First-principles data

LiNbO3-type PbZnO3 [R3c] (T/K = 600) was studied in r2SCAN meta-GGA, where its lattice thermal conductivity equals 2.7 W/(m K), its isotopically pure lattice thermal conductivity equals 2.7 W/(m K), its lattice thermal conductivity in 100 nm grains equals 2.2 W/(m K), its lattice thermal diffusivity equals 0.85 mm²/s, its isochoric heat capacity equals 3.22 MJ/(m³ K) and its heat capacity weighted anharmonic linewidth percent of frequency equals 6.8.
orthorhombic Pd4AlGe [Pmc21] was studied in r2SCAN meta-GGA, where its nearest neighbours (Pd–Al) equals 2.48 Å and its nearest neighbours (Pd–Ge) equals 2.51 Å.
Li2CoSiO4 [Pna21] was studied in r2SCAN+U, where its mean Bader basin volume (Li) equals 3.0 Å³, its mean Bader basin volume (Co) equals 11.1 Å³, its mean Bader basin volume (Si) equals 2.8 Å³ and its mean Bader basin volume (O) equals 15.5 Å³.
Within HSE06 hybrid DFT, orthorhombic VO(AsO4) [Pnma] is found to have an electronic permittivity of 3.76, a refractive index of 1.94, a birefringence of 0.139, a reflectance below the gap of 0.102 and an electronic polarisability of 10.4 Å³ per formula unit.
Within r2SCAN+rVV10, trigonal Ba2Se [P-3m1] is found to have a wavelength (dip in reflectance) of 660 nm and a reflectance (dip in reflectance) of 10 %.
WO3N2H4 [P3221] was studied in r2SCAN+U+rVV10, where its hole mass (in the ab plane) equals 2.3 m_e and its hole mass (along c) equals 3.0 m_e.
121Sb Mössbauer spectroscopy of monoclinic Sr3Au2Sb2 [C2/m] was studied in r2SCAN+rVV10, where its isomer shift against InSb (Sb) equals 0.39 mm/s, its quadrupole coupling (Sb) equals -13.17 mm/s, its field gradient Vzz (Sb) equals 30.0 ×10²¹ V/m² and its field gradient's asymmetry (Sb) equals 0.63.
Within r2SCAN meta-GGA, orthorhombic Ca2YAu3 (130) [Cmmm] (top layer half a plane of Au, then Au and Ca2Y) is found to have a tensile surface stress averaged over directions of 0.0 N/m.
trigonal NiPtCrO6 [P-31c] was studied in r2SCAN+U, where its nearest neighbours (Cr–O) equals 1.89 Å, its nearest neighbours (Pt–O) equals 1.97 Å and its nearest neighbours (Ni–O) equals 2.04 Å.
A phosphorus-on-sulfur antisite in rhombohedral CdGa4P4S [R3m] (in the growth environment that most promotes this defect) was studied in r2SCAN with HSE06 band edges, where its formation energy with Fermi level in mid gap equals 0.19 eV.
Within HSE06 hybrid DFT, Ba2Pr2Co4O11 [P2/m] (remark: 4f levels left out) is found to have a calculated band gap of 0.00 eV.
Within r2SCAN+rVV10, trigonal Mn3Si2Te6 [P-31c] is found to have an electron density of states mass of 0.44 m_e, an effective density of conduction states at 300 K of 7.3e+18 per cm³, a distance to the next conduction band of its spin of 0.17 eV, a distance to the conduction bottom of the other spin of 0.65 eV, a hole mass of 0.72 m_e and a hole density of states mass of 0.96 m_e.
tetragonal ordered TiIn0.8Ga0.2 [P4/mmm] was studied in r2SCAN meta-GGA (remark: metallic, and in good metals electrons carry most of the heat), where its bulk over shear modulus equals 1.64, its longitudinal sound speed equals 5.14 km/s, its transverse sound speed equals 2.98 km/s, its mean sound speed equals 3.31 km/s, its Debye temperature equals 373 K and its minimum lattice thermal conductivity equals 0.89 W/(m K).
Within r2SCAN+rVV10, MnVSe3F [C2/m] is found to have a largest atomic moment of 3.48 μB, a magnetisation of 0.51 T, a size of the spin polarisation at Fermi level of 100 % and a lead of parallel spins over the best other order of 10 meV per magnetic atom.
Within r2SCAN meta-GGA, Gd2CBr [P63/mmc] is found to have a rms displacement along one axis at 298 K (Gd) of 0.074 Å, a rms displacement along one axis at 298 K (C) of 0.088 Å and a rms displacement along one axis at 298 K (Br) of 0.095 Å.
monoclinic CuZnSe2 [Cm] was studied in r2SCAN meta-GGA, where its states at the Fermi level per eV per atom of its element (Cu 3d) equals 0.65, its states at the Fermi level per eV per atom of its element (Zn 3d) equals 0.025 and its states at the Fermi level per eV per atom of its element (Se 4p) equals 0.66.
S on As's site in BaGe2As2 [P42mc] (in the growth that favours it most) was studied in r2SCAN+rVV10 with HSE06 band edges, where its formation energy with Fermi level at valence band top (charge +1) equals 1.01 eV, its formation energy with Fermi level at valence band top (charge 0) equals 1.70 eV and its formation energy with Fermi level at valence band top (charge -1) equals 2.41 eV.
cubic ordered Ba0.5Sr0.25Ca0.25 [F-43m] was studied in WC, where its density of states within about 0.2 eV of the Fermi level equals 1.589 states/eV per atom.
Within r2SCAN+rVV10, hexagonal LaSeF(10-10) on cubic BaSnO3(100) is found to have a work of separation of 0.820 J/m², a shortest distance across of 2.43 Å and an interface dipole of 1.50 eV.
Within r2SCAN meta-GGA, trigonal RbPtAtO6 [P312] is found to have a field gradient Vzz (O) of -14.8 ×10²¹ V/m², a field gradient's asymmetry (O) of 0.61, a quadrupole coupling size (O) of 9.19 MHz and a highest NQR line (O) of 2.59 MHz.
NaAg5Br8 [I-4] was studied in r2SCAN+rVV10, where its reflectance (450 nm) equals 8 %, its reflectance (550 nm) equals 7 %, its reflectance (633 nm) equals 4 % and its reflectance (650 nm) equals 3 %.
Ca4TiN4 [P-1] was studied in r2SCAN meta-GGA, where its percent change of axes for 1 percent of volume (a) equals 0.31, its percent change of axes for 1 percent of volume (b) equals 0.28 and its percent change of axes for 1 percent of volume (c) equals 0.39.
Within r2SCAN meta-GGA, orthorhombic Sc3Bi2Se [Fddd] is found to have a field gradient Vzz (Se) of -1.90 ×10²¹ V/m² and a field gradient's asymmetry (Se) of 0.52.
orthorhombic TlSrVO4 [P212121] was studied in r2SCAN meta-GGA, where its largest longitudinal e equals 0.10 C/m², its largest longitudinal d equals 1.8 pC/N, its largest shear d equals 6.2 pC/N, its size of hydrostatic d equals 0.0 pC/N, its largest longitudinal g equals 12.4 mV m/N and its largest thickness coupling k2 equals 0.1 %.
cubic GeTe(110) with a rhombohedral LaAlO3(11-20) overlayer was studied in r2SCAN+rVV10 with HSE06 band edges, where its valence offset (film less substrate) equals -3.25 eV and its conduction offset (film less substrate) equals 1.71 eV.
herzenbergite (SnS) (T/K = 600) was studied in r2SCAN+rVV10, where its lattice thermal conductivity equals 1.2 W/(m K), its isotopically pure lattice thermal conductivity equals 1.2 W/(m K), its lattice thermal conductivity in 100 nm grains equals 1.0 W/(m K), its lattice thermal diffusivity equals 0.73 mm²/s, its isochoric heat capacity equals 1.66 MJ/(m³ K) and its heat capacity weighted anharmonic linewidth percent of frequency equals 5.1.
monoclinic Bi5Ru2O12 (10-1) [C2/m] was studied in r2SCAN meta-GGA, where its surface energy equals 0.36 J/m².
The (021) surface of Mg3RhSn [Cmcm] was studied in r2SCAN meta-GGA, where its surface energy equals 0.96 J/m².
hexagonal W2AlB [P63/mmc] was studied in r2SCAN meta-GGA, where its mean Bader basin volume (W) equals 17.4 Å³, its mean Bader basin volume (Al) equals 10.7 Å³ and its mean Bader basin volume (B) equals 8.7 Å³.
Ba3ZnAs2O [P4/mmm] was studied in SevenNet-l3i5 (machine-learned potential), where its lowest optical phonon at the zone centre (negative if imaginary) equals -132.8 cm⁻¹.
Within DFT-LDA, tetragonal ordered CaIn0.5Ga0.5N [P4mm] is found to have a formation energy of -0.89 eV per atom.
An aluminum substitutional on magnesium in bridgmanite (MgSiO3) (in the growth environment that most promotes this defect) was studied in r2SCAN with HSE06 band edges (remark: further charges may be stable), where its formation energy with Fermi level at valence band top (charge +1) equals -3.30 eV and its formation energy with Fermi level at valence band top (charge -1) equals 12.40 eV.